Simulation summary

Dy-V-Sn compound DyV₆Sn₆ (space group #191) / r²SCAN / dysprosium 5d occupation number per atom 2.5 / centroid of the occupied Dy 5d PDOS (EF = 0) -2.32 eV / vanadium 3d occupation number per atom 4.0 / centroid of the occupied V 3d PDOS (EF = 0) -1.40 eV / tin 5s occupation number per atom 1.4 / centroid of the occupied Sn 5s PDOS (EF = 0) -7.66 eV
Hg₂P₃Cl (space group #15), O-on-Cl substitution / HSE / transition level ε(+1/-1) measured from the VBM 1.31 eV / transition level ε(+1/-1) measured down from the CBM 0.43 eV
CuGeS₃ (space group #11), T/K = 600 / r²SCAN+rVV10 / median phonon mean free path for heat conduction 10 nm / median speed of heat-carrying phonons 2.5 km/s / median phonon scattering time for heat-carrying modes 3.8 ps
Mn₃O₄ (manganese oxide) (space group #141) / r²SCAN+U / me* 1.40 m₀
La₂Ga₂IBr (space group #156) / r²SCAN+rVV10 / density of states at the Fermi energy including spin-orbit interaction 0.13 per eV per atom
P2/c Lu2WO6(100) on I41/amd TiO2(112) / r²SCAN+rVV10 / interfacial work of separation 1.41 J m⁻² / minimum atom–atom distance between film and substrate 1.95 Å / interface dipole Δ -1.53 eV
CuBe₃AlO₅ (copper beryllium aluminum oxide) (space group #186) / r²SCAN+U / modulus of rigidity (G) 121 GPa / Young's modulus of elasticity 304 GPa
Ga4SnO7 (space group Pmn21), F on O's site, site 4b at 0.14 0.18 0.65 / r²SCAN with HSE06 band edges / transition level ε(+1/-1) measured from the VBM 2.59 eV / transition level ε(+1/-1) measured down from the CBM 1.31 eV
K₂TlGa₃F₁₂ (potassium thallium gallium fluoride) (space group #166) / r²SCAN / effective mass of conduction electrons within the a–b plane 0.97 m₀ / electron m* (∥ c) 21 m₀
SrCaTe₄ (strontium calcium telluride) (space group #125), T/K = 300 / r²SCAN+rVV10 / κph 1.8 W m⁻¹ K⁻¹ / lattice contribution to thermal conductivity in the isotopically pure limit 1.8 W m⁻¹ K⁻¹ / phonon thermal conductivity κph in grains of size 100 nm 1.3 W m⁻¹ K⁻¹ / lattice thermal diffusivity αL 1.4 mm²/s / isochoric volumetric heat capacity 1.24 MJ/(m³ K) / anharmonic phonon linewidth as a percentage of phonon frequency (weighted by heat capacity) 2.3
amorphous Ga2O3, electrons trapped by the film itself, mean over sites / HSE (remark: this method missed its lab check; a learned potential made the glass; only 1 of 6 sites gave a value) / vertical trap level above the valence band edge for q = -1 → 0 2.41 eV / -1 → 0 charge transition level below the conduction band bottom, atoms fixed in the relaxed structure of charge state -1 1.26 eV / vertical trap level above the valence band edge for q = -1 → -2 4.66 eV / -1 → -2 charge transition level below the conduction band bottom, atoms fixed in the relaxed structure of charge state -1 -0.98 eV
Na₄Mg(SCN)₆ (space group #163) / r²SCAN / modulus of rigidity (G) 9 GPa / Young's modulus of elasticity 22 GPa
PdPtSb (palladium platinum antimonide) (space group #216) / PET-MAD-S 1.6 (machine-learned potential) (remark: without LO-TO splitting) / highest optical phonon frequency at Γ 179 cm^-1
C₄N₅S₃ (space group #2) / vdW-DF2 (remark: doubtful: it includes the strain energy of another functional's geometry) / formation enthalpy 0.32 eV per atom
Zr4Al3 (space group P6/mmm) / r²SCAN / electron-phonon resistivity at 300 K 23.0 μΩ cm [experiment: resistivity 105.6 μΩ cm (293 K)]
Zr(0001) on SnO(001) (litharge type) / r²SCAN+rVV10 (remark: this method failed its lab check) / interfacial work of separation 1.51 J m⁻² / work of adhesion (limited to the metal's work of cohesion) 1.51 J m⁻² / wetting angle θ 103 deg
C10H16Ag2I4N4 (space group P-1), electrons / HSE06 with spin–orbit coupling / thermopower at 900 K for a doping level of 1e+18 cm⁻³ -709 μV K⁻¹ / thermopower at 900 K for a doping level of 1e+19 cm⁻³ -511 μV K⁻¹ / thermopower at 900 K for a doping level of 1e+20 cm⁻³ -313 μV K⁻¹ / thermopower at 900 K for a doping level of 1e+21 cm⁻³ -118 μV K⁻¹
Sc₄GaN₃ (scandium gallium nitride) (space group #194) / r²SCAN / avg. Bader vol. (Sc) 9.6 Å³ / avg. Bader vol. (Ga) 27.0 Å³ / avg. Bader vol. (N) 14.3 Å³
Pnma PbBi2S4(001) on F-43m InP(110) / r²SCAN+rVV10 / interfacial work of separation 0.803 J m⁻² / minimum atom–atom distance between film and substrate 2.10 Å / interface dipole Δ 0.396 eV
NiGeP (space group #14) / r²SCAN / mean atomic volume 14.4 Å³ per atom
Hf6AuAl2 (space group P-62m) / r²SCAN / 450 nm reflectance 55 % / 550 nm reflectance 55 % / 633 nm reflectance 52 % / 650 nm reflectance 52 %
KYb(SO₄)₂ (space group #2) / r²SCAN / VB1–VB2 splitting in the spin channel of the VBM 0.08 eV / absolute energy difference between the majority- and minority-spin VBMs 0.03 eV
LiY₂AgSe₄ (lithium yttrium silver selenide) (space group #10) / r²SCAN / mean atomic volume 23.8 Å³ per atom
YPd2GeSi (space group I4mm) / r²SCAN / 450 nm reflectance 39 % / 550 nm reflectance 47 % / 633 nm reflectance 57 % / 650 nm reflectance 58 %
Tl₂ReCl₂Br₄(110) (space group #12), d_slab = 5.7 Å / PBEsol+SOC (remark: not the ground state; doubtful: it includes the strain energy of another functional's geometry) / surface formation energy 0.03 J m⁻²
Sr₃SnS (strontium tin sulfide) (space group #221) / vdW-DF2 / incompressibility 29 GPa
BaSr12 (space group I4/m) / r²SCAN / net magnetization 0.19 μB per atom
Mn-Fe-Co compound Mn₆FeCo (space group #123) / r²SCAN+DMFT at 600 K with a fixed double counting, paramagnetic, from the conductivity under 0.5 eV / DMFT plasma frequency from the optical conductivity below 0.5 eV 4.94 eV
CaLaCuSi₃ (calcium lanthanum copper silicide) (space group #69) / r²SCAN / ε1 at 633 nm 9.7 / absorptive part ε2 of the complex permittivity for 633 nm light 14
Tl₂CoF₄ (thallium cobalt fluoride) (space group #12) / r²SCAN+U (remark: elastically unstable) / single-crystal elastic constant C44 -0.8 GPa / single-crystal elastic constant C55 7.6 GPa / single-crystal elastic constant C66 25.1 GPa / single-crystal elastic constant C15 -2.3 GPa / single-crystal elastic constant C25 3.6 GPa / single-crystal elastic constant C35 5.5 GPa
BaSrGe₃ (barium strontium germanide) (space group #65) / r²SCAN / zz component of the Sr electric-field-gradient tensor in its principal axis system 6.49 ×10²¹ V/m² / asymmetry parameter of the electric field gradient at Sr 0.52 / absolute value of eQV_zz/h at the strontium nucleus 47.9 MHz / highest zero-field quadrupole resonance frequency of the Sr nuclei 7.81 MHz
amorphous Nb61Ti39 oxide / r²SCAN+rVV10 (remark: a learned potential made the glass) / harmonic phonon specific heat at 500 K 0.645 J/g·K / harmonic phonon specific heat at 600 K 0.669 J/g·K